NaBeAs [P4/nmm] by mBEEF -> volume of the unit cell (6 atoms) 101.7 Å³, volume per atom 16.95 Å³